Within DFT-r2SCAN, orthorhombic intermetallic Nb3Mn in Cmcm is found to have an elastic shear modulus of 52.2 GPa, a Young's modulus of 139 GPa, a Poisson's ratio of 0.33, a ρ of 8.25 g/cc, a bulk modulus of 136 GPa and an elastic anisotropy index Aᵁ of 0.11.
Within r2SCAN+U, rhombohedral Mn2FeSbO6 in R3 is found to have an elastic shear modulus of 63 GPa and a Young's modulus of 168 GPa.
Within DFT-r2SCAN, tetragonal intermetallic RuPtAl2 in P4/mmm is found to have an elastic shear modulus of 105 GPa, a Young's modulus of 271 GPa, a Poisson's ratio of 0.29, a ρ of 10.6 g/cc, a bulk modulus of 217 GPa and an elastic anisotropy index Aᵁ of 0.25.
Within DFT-r2SCAN, Ti4CoAu in P4/mmm is found to have an elastic shear modulus of 68.7 GPa, a Young's modulus of 178 GPa, a Poisson's ratio of 0.29, a ρ of 7.90 g/cc, a bulk modulus of 144 GPa and an elastic anisotropy index Aᵁ of 0.67.
Within DFT-r2SCAN, cubic calcium palladium silicide Ca2Pd21Si6 in Fm-3m is found to have an elastic shear modulus of 45.4 GPa, a Young's modulus of 124 GPa, a Poisson's ratio of 0.37, a ρ of 9.19 g/cc, a bulk modulus of 157 GPa and an elastic anisotropy index Aᵁ of 0.01.
rhombohedral intermetallic YMg3Rh8 in R3m was studied in DFT-r2SCAN, where its elastic shear modulus equals 65.5 GPa, its Young's modulus equals 174 GPa, its Poisson's ratio equals 0.33, its ρ equals 8.37 g/cc, its bulk modulus equals 166 GPa and its elastic anisotropy index Aᵁ equals 0.44.
Within DFT-r2SCAN, SrGa in P-1 is found to have an elastic shear modulus of 19.2 GPa, a Young's modulus of 48.2 GPa, a Poisson's ratio of 0.26, a ρ of 4.44 g/cc, a bulk modulus of 32.7 GPa and an elastic anisotropy index Aᵁ of 1.5.
monoclinic sodium ruthenium iridium germanide Na4RuIr3Ge4 in Pm was studied in DFT-r2SCAN, where its elastic shear modulus equals 39 GPa and its Young's modulus equals 105 GPa.